Calculated properties

| compound | symmetry | system | method | remark | result |
|---|---|---|---|---|---|
| Cr1 Fe4 Ga1 | Imma | - | r2SCAN | - | energy above hull 131 meV/atom; cohesive energy 4.12 eV/atom; states at Fermi level 0.61 per eV per atom; unenhanced Sommerfeld coefficient 8.64 mJ/(mol K²); density 7.76 g/cm³ |
| Mn1 Rh9 Ru2 | P-1 | - | r2SCAN | - | energy above hull 45 meV/atom; cohesive energy 5.44 eV/atom; states at Fermi level 1.11 per eV per atom; unenhanced Sommerfeld coefficient 31.4 mJ/(mol K²); density 11.97 g/cm³ |
| Ni6Sn2B | Fm-3m | - | r2SCAN | - | energy above hull 50 meV/atom; cohesive energy 4.70 eV/atom; states at Fermi level 0.60 per eV per atom; unenhanced Sommerfeld coefficient 12.78 mJ/(mol K²); density 9.27 g/cm³; formation energy with spin-orbit coupling -0.188 eV/atom |
| Fe3Ir | P63/mmc | +1.5% biaxial strain in the (0001) plane | PBEsol+DMFT | - | electronic heat capacity coefficient γ 17.508 mJ/(mol K²) |
| Br3 La6 Si7 | Pmmn | - | r2SCAN | - | energy above hull 0.0 meV/atom; cohesive energy 4.98 eV/atom; states at Fermi level 0.25 per eV per atom; unenhanced Sommerfeld coefficient 9.6 mJ/(mol K²); density 5.02 g/cm³ |
| La6SnBi | P4/mmm | - | r2SCAN | - | energy above hull 40 meV/atom; cohesive energy 4.22 eV/atom; states at Fermi level 1.31 per eV per atom; unenhanced Sommerfeld coefficient 24.80 mJ/(mol K²); density 7.46 g/cm³; formation energy with spin-orbit coupling -0.570 eV/atom |
| Al1 In1 S2 | C2/m | - | r2SCAN+rVV10 | - | vibrational entropy (50 K) 25.6 J/(mol K); vibrational entropy (100 K) 56.0 J/(mol K); vibrational entropy (200 K) 102.8 J/(mol K); vibrational entropy (298 K) 136.4 J/(mol K); vibrational entropy (600 K) 201.6 J/(mol K); vibrational entropy (1000 K) 251.6 J/(mol K) |
| Mg3Ni20P6 | Fm-3m | - | r2SCAN | - | isochoric heat capacity (50 K) 125 J/(mol K); isochoric heat capacity (100 K) 345 J/(mol K); isochoric heat capacity (200 K) 563 J/(mol K); isochoric heat capacity (298 K) 641 J/(mol K); isochoric heat capacity (600 K) 702 J/(mol K); isochoric heat capacity (1000 K) 716 J/(mol K) |
| Hf0.4Zr0.4Ba0.2O1.8 glass | - | - | r2SCAN+rVV10 | a learned potential made the glass | vibrational entropy at 300 K 2.62 k_B per atom; zero-point energy 63.2 meV/atom |
| Bi1 Pt6 Sn1 | P4/mmm | - | r2SCAN | - | energy above hull 99 meV/atom; cohesive energy 5.12 eV/atom; states at Fermi level 0.43 per eV per atom; unenhanced Sommerfeld coefficient 8.08 mJ/(mol K²); density 18.28 g/cm³; formation energy with spin-orbit coupling -0.091 eV/atom |
| Ni2 Si4 Ti3 | C2/m | - | r2SCAN | - | energy above hull 59 meV/atom; cohesive energy 5.38 eV/atom; states at Fermi level 0.44 per eV per atom; unenhanced Sommerfeld coefficient 9.27 mJ/(mol K²); density 5.09 g/cm³ |
| Ga1 Mg6 Sn1 | Amm2 | - | r2SCAN | - | energy above hull 111 meV/atom; cohesive energy 2.09 eV/atom; states at Fermi level 0.35 per eV per atom; unenhanced Sommerfeld coefficient 6.72 mJ/(mol K²); density 3.21 g/cm³; formation energy with spin-orbit coupling -0.048 eV/atom |
| Ca2 Cu1 Pt3 Sb4 | P-4m2 | - | r2SCAN | - | energy above hull 113 meV/atom; cohesive energy 4.23 eV/atom; states at Fermi level 0.31 per eV per atom; unenhanced Sommerfeld coefficient 7.2 mJ/(mol K²); density 9.01 g/cm³; formation energy with spin-orbit coupling -0.676 eV/atom |
| Al5Se8 | F-43m | - | r2SCAN | - | energy above hull 84 meV/atom; cohesive energy 3.82 eV/atom; states at Fermi level 0.61 per eV per atom; unenhanced Sommerfeld coefficient 18.7 mJ/(mol K²); density 4.47 g/cm³ |
| As3 C3 Nb2 Zr4 | C2/c | - | r2SCAN | - | energy above hull 33 meV/atom; cohesive energy 6.61 eV/atom; states at Fermi level 0.30 per eV per atom; unenhanced Sommerfeld coefficient 8.6 mJ/(mol K²); density 7.16 g/cm³ |
| Li1 Te6 Ti3 | P-3m1 | - | PBEsol+DMFT at 600 K with a fixed double counting | - | magnetic ions' share of the states at the poorer edge of the gap by DMFT, taken as 0 if there is no gap or a wide band sets it 0.00 %; electronic heat capacity coefficient by DMFT 17 mJ/(mol K²) |